First-principles data

At the DFT (PBE) level, trigonal ordered Ge0.375Si0.625 (P3m1, no. 156) shows a cell volume of 173.2 Å³ and a number of atoms in the cell of 8. At the DFT (r2SCAN) level, monoclinic BaTm6Ge7O24 (P2_1/m, no. 11) shows a cell volume of 1046 Å³ and a number of formula units Z of 2. At the r²SCAN+D3(BJ)-ATM level, trigonal K6O2Se (P-31m, no. 162) shows a cell volume of 281.8 Å³ and a number of atoms in the cell of 9. According to DFT (PBE), paraelectric LiNbO3 has a cell volume (hexagonal axes, Z = 6) of 325.9 Å³. At the DFT (r2SCAN) level, cubic Cs4NaI3 (Pm-3m, no. 221) shows a cell volume (Z = 1) of 505.4 Å³ and a volume per atom of 63.18 Å³. According to SevenNet-l3i5 (machine-learned potential), Ba2UMnS6 (Fm-3m) has a cell volume of 964.5 Å³ and a number of atoms in the cell of 40. According to r²SCAN+U, tetragonal NaCuPdF6 (P4_2nm, no. 102) has a cell volume (18 atoms) of 223.6 Å³. According to r²SCAN+U, Cu13Mg6Co3InSb3O26 (R3) has a cell volume (hexagonal axes, Z = 3) of 1794 Å³ and a volume per atom of 11.50 Å³. According to MACE-MPA-0 (machine-learned potential), trigonal IrCoPbO6 (P-31m, no. 162) has a cell volume (Z = 2) of 221.9 Å³. At the DFT (PBEsol) level, tetragonal Sr5Se4Te (I4/m, no. 87) shows a cell volume of 620.2 Å³ and a number of formula units Z of 2. At the AM05 level, Pt2PdAl (P4/mbm) shows a cell volume of 115.9 Å³, a number of formula units Z of 2 and a volume per atom of 14.48 Å³. According to DFT (r2SCAN), orthorhombic BaCuO2 (Pmma, no. 51) has a cell volume (Z = 2) of 126.9 Å³. At the r²SCAN+U level, tetragonal RbFe2F7 (P4/mmm, no. 123) shows a cell volume (10 atoms) of 154.1 Å³. According to DFT (r2SCAN), cubic Ba2MgZn (Fm-3m, no. 225) has a cell volume of 607.7 Å³ and a number of formula units Z of 4. At the DFT (r2SCAN) level, tetragonal ScAsS (P4/nmm, no. 129) shows a cell volume of 109.1 Å³ and a number of formula units Z of 2. At the DFT (PBEsol) level, tetragonal TaMo2Pt (P4_2/mmc, no. 131) shows a cell volume of 126.3 Å³ and a number of formula units Z of 2.